Calculated properties

Formula	Symmetry	System	Theory	Remark	Result
ZnP4	P41212	interstitial H, in the growth that favours it most	r²SCAN with HSE06 band edges	-	energy of formation for net charge +1 with the electron chemical potential at the VBM 0.51 eV; energy of formation for net charge -1 with the electron chemical potential at the VBM 2.70 eV
HfSnSi<sub>2</sub>O<sub>7</sub>	#5	substitutional N impurity at the O site, Wyckoff site 2b, x = 0, y = 0.63, z = 0.5, growth conditions minimizing the defect formation energy	r²SCAN with HSE06 band edges	further charges may be stable	energy of formation for net charge 0 with the electron chemical potential at the VBM 1.91 eV; energy of formation for net charge -1 with the electron chemical potential at the VBM 3.29 eV
SrB<sub>2</sub>S<sub>4</sub>	#14	S-on-B antisite, site 4e, (x, y, z) = (0.27, 0.73, 0.82), μ limit with the lowest defect E<sub>form</sub>	r²SCAN with HSE06 band edges	further charges may be stable	energy of formation for net charge -3 with the electron chemical potential at the VBM 8.58 eV
BaCu<sub>2</sub>Se<sub>2</sub>	#62	Cu interstitial, growth conditions most conducive to defect formation	r²SCAN with HSE06 band edges	-	energy of formation for net charge +1 with the electron chemical potential at the VBM 0.60 eV; energy of formation for net charge 0 with the electron chemical potential at the VBM 2.18 eV; energy of formation for net charge -1 with the electron chemical potential at the VBM 3.87 eV
Cu<sub>2</sub>ZnGeTe<sub>4</sub>	#82	substitutional N impurity at the Te site, growth conditions most conducive to defect formation	r²SCAN+rVV10 with HSE06 band edges	-	energy of formation for net charge 0 with the electron chemical potential at the VBM 2.89 eV; energy of formation for net charge -1 with the electron chemical potential at the VBM 2.92 eV
scheelite-type LuVO<sub>4</sub>	#88	O-site vacancy, growth conditions most conducive to defect formation	r²SCAN with HSE06 band edges	-	energy of formation for net charge +2 with the electron chemical potential at the VBM -4.45 eV
ZnBeTe<sub>2</sub>	#31	Zn-site vacancy, growth conditions most conducive to defect formation	r²SCAN+rVV10 with HSE06 band edges	further charges may be stable	energy of formation for net charge -1 with the electron chemical potential at the VBM 1.71 eV; energy of formation for net charge -2 with the electron chemical potential at the VBM 2.36 eV
burpalite (Na<sub>2</sub>CaZrSi<sub>2</sub>O<sub>7</sub>F<sub>2</sub>)	-	Si-site vacancy, site 4e, (x, y, z) = (0.35, 0.62, 0.83), μ limit with the lowest defect E<sub>form</sub>	r²SCAN with HSE06 band edges	further charges may be stable	energy of formation for net charge +4 with the electron chemical potential at the VBM 2.62 eV; energy of formation for net charge +3 with the electron chemical potential at the VBM 2.27 eV; energy of formation for net charge +2 with the electron chemical potential at the VBM 2.97 eV; energy of formation for net charge +1 with the electron chemical potential at the VBM 4.11 eV; energy of formation for net charge 0 with the electron chemical potential at the VBM 6.28 eV; energy of formation for net charge -1 with the electron chemical potential at the VBM 9.05 eV
ZrO2	Pca21	Ag on Zr's site, in the growth that favours it most	r²SCAN with HSE06 band edges	-	energy of formation for net charge -1 with the electron chemical potential at the VBM 5.22 eV; energy of formation for net charge -2 with the electron chemical potential at the VBM 7.23 eV; energy of formation for net charge -3 with the electron chemical potential at the VBM 10.13 eV
Sr<sub>2</sub>GaAlSe<sub>5</sub>	#36	Al-site vacancy, growth conditions most conducive to defect formation	r²SCAN+rVV10 with HSE06 band edges	further charges may be stable	energy of formation for net charge +3 with the electron chemical potential at the VBM 0.56 eV; energy of formation for net charge +2 with the electron chemical potential at the VBM 0.37 eV; energy of formation for net charge +1 with the electron chemical potential at the VBM 0.43 eV; energy of formation for net charge 0 with the electron chemical potential at the VBM 1.56 eV; energy of formation for net charge -1 with the electron chemical potential at the VBM 2.47 eV; energy of formation for net charge -2 with the electron chemical potential at the VBM 3.40 eV
ScWN<sub>3</sub>	#161	W-on-Sc antisite, assuming phase equilibrium with the bulk decomposition products	r²SCAN with HSE06 band edges	further charges may be stable	energy of formation for net charge +3 with the electron chemical potential at the VBM -4.78 eV; energy of formation for net charge +2 with the electron chemical potential at the VBM -2.36 eV
FeSe2	Pa-3	S on Se's site, in the growth that favours it most	r²SCAN with HSE06 band edges	-	energy of formation for net charge +1 with the electron chemical potential at the VBM -1.06 eV; energy of formation for net charge 0 with the electron chemical potential at the VBM 0.14 eV